Simulation summary

| Formula | Symmetry | System | Method | Result | experiment |
|---|---|---|---|---|---|
| tetragonal copper(II) oxide (CuO) | P4₂/mmc | - | PET-OMAD-S (machine-learned potential) | lowest optical phonon frequency at Γ (imaginary shown as negative) 162.4 1/cm; mean linear expansion coefficient α at 300 K 5.743 ×10⁻⁶ K⁻¹; average Grüneisen parameter at 300 K 0.750; Cp(300 K) 41.22 J/(mol K); third-law entropy at 298.15 K 47.00 J/(mol K) | CuO (C2/c): linear thermal expansion coefficient = 9.3 10⁻⁶/K (mean), heat capacity = 42.4 J/(mol K), standard entropy = 42.6 J/(mol K) (298 K) |
| tetragonal Fe1 Zr3 | P4/mmm | (110)-oriented surface, 4.5 Å film | PBEsol+DMFT | coefficient of the T-linear term in the electronic heat capacity 16.588 mJ/(mol K²) | - |
| orthorhombic Ag1 In2 Mn1 Se4 | Fmm2 | - | r2SCAN+rVV10 | ΔE_hull 113 meV atom⁻¹; cohesive energy per atom 3.39 eV/atom; total DOS at the Fermi energy 0.19 per eV per atom; γ_bare 3.52 mJ/(mol K²); density 5.38 g cm⁻³ | - |
| orthorhombic Ni1 Pr3 | Pnma | - | r2SCAN | ΔE_hull 0.0 meV atom⁻¹; total DOS at the Fermi energy 0.93 per eV per atom; γ_bare 8.76 mJ/(mol K²); density 6.75 g cm⁻³; M_tot (excl. 4f) 0.20 μB per formula unit | - |